Task: estimate the PBEsol result for CCr2Ge MAX phase (remark: the magnetic order is undecided).
Answer: highest magnetic moment on any atom 0.47 μB, μ0M 0.00 T, magnitude of the spin polarisation P at the Fermi energy 0.00 % and E(lowest non-FM order) − E(FM) -3 meV per magnetic atom

Task: estimate the r²SCAN shifted to the HSE06 gap result for CaLaNO (space group P4/mmm, #123).
Answer: n(0) 2.35, high-frequency dielectric constant 5.53, refractive index at 589 nm 2.47, zero-frequency electronic birefringence Δn(0) 0.149, birefringence Δn at 589 nm 0.338 and energy at which direct absorption first reaches 1 per micrometre 1.45 eV

Task: estimate the r²SCAN with spin–orbit coupling result for AsOSe2Y (space group P4/nmm, #129).
Answer: spin-orbit-induced spin splitting in the valence band 0.00 meV, spin-splitting coefficient αVB 0.00 eV Å, spin splitting of the conduction band 0.00 meV and spin-splitting strength α in the conduction band 0.00 eV Å

Task: estimate the r²SCAN result for F4Fr2Tl (space group I4/mmm, #139).
Answer: E_form -2.46 eV/atom

Task: estimate the HSE06 result for BaHg2Mg6 (space group P4/mmm, #123).
Answer: calculated band-gap energy 0.00 eV

Q: What does r²SCAN give for Mn5Rh6Ga (space group Immm)?
A: The plasma energy ħω_p is 2.54 eV, the rms band velocity at the Fermi level is 2.72 ×10⁵ m/s, the interconnect figure of merit ρλ is 22.3 ×10⁻¹⁶ Ω m², the lowest free-carrier plasma energy is 2.45 eV, the largest principal plasma frequency is 2.71 eV and the resistivity × MFP along the best axis is 20.5 ×10⁻¹⁶ Ω m².

Q: What does PBEsol give for a (11-20) slab of LiNbO2 (space group R3m, #160) (film thickness 7.2 Å)?
A: The E_surf is 2.47 J/m2.

Q: What does r²SCAN with HSE06 band edges give for a substitutional Be impurity at the B site (Be_B) in B4CaO7 (space group Pmn2_1, #31) (4b position, fractional coordinates 0.25, 0.82, 0.02, optimal growth conditions for forming the defect) (remark: further charges may be stable)?
A: The defect formation energy ΔHD,q (q = 0, EF = EV) is 1.53 eV and the defect formation energy ΔHD,q (q = -1, EF = EV) is 3.30 eV.

Task: estimate the r²SCAN+rVV10 result for Cl6MgSbTl (space group P312, #149).
Answer: distance to the convex hull 50 meV/atom, cohesive energy (E_coh) 3.11 eV/atom, ρ_calc 3.53 g/cm3 and E_form (SOC) -1.440 eV/atom

Q: What does PBE+D3 give for Fe2CoGa (space group F-43m)?
A: The E_form is -0.18 eV/atom.

Task: estimate the PBEsol result for Pd7Ge3Si (space group P-6m2).
Answer: electronic density of states near the Fermi level (within about 0.4 eV) 0.426 states/eV per atom

Task: estimate the r²SCAN result for thortveitite-type Ge2O7Sc2 (space group C2/m, #12).
Answer: absolute value of eQV_zz/h at the germanium nucleus 25.3 MHz and highest nuclear quadrupole resonance frequency of germanium 4.21 MHz

Task: estimate the r²SCAN result for H2PRb (space group C2/c, #15).
Answer: DOS effective mass md* of the conduction band 0.86 m_0, conduction band effective density of states Nc at 300 K 2e+19 cm⁻³, ΔE to next CB 0.02 eV, mh* 0.88 m_0, valence band DOS mass 1.1 m_0 and hole effective density of states (Nv) at 300 K 2.9e+19 cm⁻³

Q: What does r²SCAN+rVV10 give for a neutral Ga monovacancy (V_Ga) in Ga4Sb2SnTe (space group I-42m, #121) (Ga-rich chemical potentials)?
A: The formation energy E_f is 1.73 eV.

Task: estimate the r²SCAN result for BaS3V (space group Cc, #9) (absolute temperature 600 K).
Answer: grain-interior phonon thermal conductivity parallel to a at 100 nm grain size 0.43 W/m·K, b-axis κph within one 100 nm crystallite 0.46 W/m·K and intragrain lattice thermal conductivity along c for a grain size of 100 nm 0.96 W/m·K

Q: What does PET-MAD-S 1.6 (machine-learned potential) give for LaPdSi (space group P-6m2, #187) (+1.2% [1-100] uniaxial strain)?
A: The wavenumber of the lowest-lying optical phonon at the Brillouin zone centre (negative if imaginary) is 99.29 cm-1.

Task: estimate the r²SCAN result for AlCu4Y (space group F-43m, #216).
Answer: V/N 14.7 Å³ per atom

Q: What does r²SCAN give for a (11-20) slab of Cu3Fe2MgO8 (space group R-3m, #166) (terminated by a half-occupied layer of Cu2O4 over CuMgFe2O4)?
A: The sphere-integrated magnetic moment of the topmost copper atoms is 0.11 μB and the sphere-integrated magnetic moment of the topmost iron atoms is 3.38 μB.

Task: estimate the r²SCAN result for the (010) surface of Ir2Al9 (space group P21/c) (ending in Al over Al).
Answer: E_surf 1.59 J/m2

Task: estimate the r²SCAN+rVV10 with HSE06 band edges result for O on N's site in C2H9BKN (space group P21/c).
Answer: (1+/0) level relative to the valence band maximum 1.89 eV, (1+/0) level's depth below the conduction band minimum 3.13 eV, (0/1-) level relative to the valence band maximum 3.89 eV and (0/1-) level's depth below the conduction band minimum 1.13 eV

Task: estimate the r²SCAN result for EuFe4P12 (space group Im-3, #204).
Answer: elastic shear modulus 132 GPa and elastic modulus (E) 308 GPa

Q: What does r²SCAN give for HfIrNiSn (space group F-43m, #216)?
A: The n(Hf 5d) per atom summed over filled states is 3.1, the DOS-weighted average of E − EF over occupied Hf 5d states is -3.43 eV, the n(Ni 3d) per atom summed over filled states is 9.0, the DOS-weighted average of E − EF over occupied Ni 3d states is -1.85 eV, the n(Ir 5d) per atom summed over filled states is 8.1 and the DOS-weighted average of E − EF over occupied Ir 5d states is -3.39 eV.

Task: estimate the r²SCAN0+SOC result for InScBrI3 (space group P1) (on the lattice of AuScBrI3).
Answer: calculated band-gap energy 2.45 eV

Task: estimate the r²SCAN+rVV10 result for C10H10Br2HgN6O2 (space group P-1, #2).
Answer: distance to the convex hull 210 meV/atom, cohesive energy (E_coh) 4.68 eV/atom, ρ_calc 2.87 g/cm3 and E_form (SOC) -0.208 eV/atom

Task: estimate the r²SCAN result for a substitutional S impurity at the Ti site (S_Ti) in non-crystalline Ti33.33O66.67 (average over sites) (remark: the same calculation in HSE06 failed its lab check; a learned potential made the glass).
Answer: (2+/1+) level relative to the valence band maximum 2.82 eV, (1+/0) level relative to the valence band maximum 1.62 eV, (0/1-) level relative to the valence band maximum 3.00 eV and (2+/0) level relative to the valence band maximum 2.22 eV

Q: What does r²SCAN give for AlAuY2 (space group P4/mmm, #123)?
A: The D(EF) is 0.64 per eV per atom.

Task: estimate the HSE06 with spin–orbit coupling result for holes in RbCu3S2 (space group C2/m).
Answer: S (900 K, doping 1e+18 cm⁻³) 702 μV/K, S (900 K, doping 1e+19 cm⁻³) 504 μV/K, S (900 K, doping 1e+20 cm⁻³) 305 μV/K and S (900 K, doping 1e+21 cm⁻³) 115 μV/K

Task: estimate the r²SCAN with HSE06 band edges result for a substitutional Zr impurity at the Al site (Zr_Al) in YAG (Al5O12Y3) (space group Ia-3d, #230) (16a (0, 0, 0)) (remark: further charges may be stable).
Answer: (1+/0) level relative to the valence band maximum 5.32 eV and (1+/0) level's depth below the conduction band minimum 0.94 eV

Task: estimate the r²SCAN+rVV10 result for AgBaLaS3 (space group Cmcm, #63).
Answer: electron effective mass along a 0.55 m_0, effective mass of electrons along the crystallographic b axis 0.99 m_0 and electron effective mass me* along the c direction 1.2 m_0

Q: What does HSE06 give for AuBa2CuO4 (space group P4/mmm, #123)?
A: The wavenumber of the lowest-lying optical phonon at the Brillouin zone centre (negative if imaginary) is 69.22 cm-1.

Task: estimate the r²SCAN result for Ag2FeLa6 (space group P2_1/c, #14).
Answer: n(La 5d) per atom summed over filled states 2.3, DOS-weighted average of E − EF over occupied La 5d states -1.30 eV, n(La 4f) per atom summed over filled states 0.1, DOS-weighted average of E − EF over occupied La 4f states -1.15 eV, n(Fe 3d) per atom summed over filled states 7.0 and DOS-weighted average of E − EF over occupied Fe 3d states -1.67 eV

Q: What does r²SCAN+rVV10 give for a neutral S vacancy in AgFeS2 (space group I-42d) (40-atom cell, from the pure elements) (remark: doubtful: it includes the strain energy of another functional's geometry)?
A: The formation energy E_f is 3.09 eV.